Simulation summary

- Ag1 Ba1 in Pm-3m: DFT-r2SCAN reflectance at a wavelength of 450 nm 51 %, reflectance at a wavelength of 550 nm 35 %, reflectance at a wavelength of 633 nm 22 %, reflectance at a wavelength of 650 nm 22 %
- Sr2Zr3O8 in C2/m, at 600 K: DFT-r2SCAN lattice heat conductivity 3.3 W m⁻¹ K⁻¹, monoisotopic lattice thermal conductivity 3.3 W m⁻¹ K⁻¹, lattice thermal conductivity κ_L for 100 nm grains 2.5 W m⁻¹ K⁻¹, phonon thermal diffusivity D_ph 1.3 mm²/s, ρc_v 2.52 MJ/(m³ K), heat-capacity-weighted relative anharmonic linewidth (% of phonon frequency) 4.8